{"compound": "Li2BaSe2", "space_group": "P-3m1", "method": "PBEsol", "volume of the conventional unit cell (5 atoms) [Å³]": 124.1}